Simulation summary

formula	space group	system	method	result
Y3Zr3NiTe2	P-62m	-	r2SCAN	states at the Fermi level per eV per atom of its element (Y 4d) 0.74; states at the Fermi level per eV per atom of its element (Zr 4d) 0.87; states at the Fermi level per eV per atom of its element (Ni 3d) 0.50; states at the Fermi level per eV per atom of its element (Te 5s) 0.003; states at the Fermi level per eV per atom of its element (Te 5p) 0.031
Na4FeO4	P-1	(112) surface, ending in O (out of NaO) over Na, Na (out of NaO) and NaFe	r2SCAN+U	empty surface states below conduction bottom 0.14 eV; tensile surface stress averaged over directions 0.6 N/m